DFT results

- bilayer Mg3Si2O5(OH)4: r²SCAN+rVV10 (remark: this method failed a lab check: normal stiffness) normal stiffness 75.4 GPa/nm